Computed values

double perovskite Ba2ScNbO6 [Fm-3m] by DFT (PBEsol) => volume of the conventional unit cell (Z = 4) 548.8 Å³
Ga2Al2Sr [No. 164] by PW91 (remark: doubtful: the k-mesh, or the interpolation on it, may be too coarse) => volume of the conventional unit cell 121.8 Å³, number of formula units Z 1
GeSi3C [Cm] by DFT (PBEsol) => volume of the conventional unit cell 322.8 Å³, number of formula units Z 4
Ni2TmB2C [No. 139] by DFT (LDA) => volume of the conventional unit cell 120.6 Å³, number of formula units Z 2, volume per atom 10.05 Å³
Ni3PtFe2 [No. 123] by DFT (PBEsol) => volume of the conventional unit cell (6 atoms) 69.55 Å³
PdFeAs2Se2 [No. 4] by PET-OMAD-S (machine-learned potential) => volume of the conventional unit cell (12 atoms) 200.3 Å³
LiPd4 [I4/m] by DFT (r2SCAN) => volume of the conventional unit cell (10 atoms) 144.3 Å³, volume per atom 14.43 Å³
W2MgCdO8 [No. 3] by SevenNet-l3i5 (machine-learned potential) => volume of the conventional unit cell 148.5 Å³, number of formula units Z 1
BaPt4Ga [F-43m] by PET-OMat-S (machine-learned potential) => volume of the conventional unit cell 479.3 Å³, number of formula units Z 4
GaRhLa [No. 38] by DFT (r2SCAN) => volume of the conventional unit cell (Z = 2) 135.4 Å³, volume per atom 22.57 Å³
SrMg3In [C2/m] by DFT (r2SCAN) => volume of the conventional unit cell (40 atoms) 1126 Å³, volume per atom 28.16 Å³
MoN [No. 62] by PET-MAD-S 1.6 (machine-learned potential) => volume of the conventional unit cell 80.67 Å³, number of formula units Z 4, volume per atom 10.08 Å³
NiZrSi [No. 129] by PET-OMat-S (machine-learned potential) => volume of the conventional unit cell (6 atoms) 91.55 Å³
VTlO3 [No. 57] by DFT (r2SCAN) => volume of the conventional unit cell 333.2 Å³, number of formula units Z 4
CrAlS3 [Cmc21] by DFT (LDA) => volume of the conventional unit cell 360.8 Å³, number of formula units Z 4
BiAs3S6 [No. 26] by rVV10 => volume of the conventional unit cell 475.3 Å³, number of formula units Z 2